Computed values

According to HSE06, MgHg2Zn3Te6 (space group Pmm2) (at 3 GPa) has a d<sub>max</sub> from Te to its first coordination shell of 2.773 Å and a (V − V<sub>0</sub>)/V<sub>0</sub> of -5.870 %.
At the r2SCAN+rVV10 level, W4SeTe7 (space group Pm) (+1.6% uniaxial strain along [100]) shows a d<sub>max</sub> from Te to its first coordination shell of 2.756 Å and a mean transverse normal strain of -0.314 %.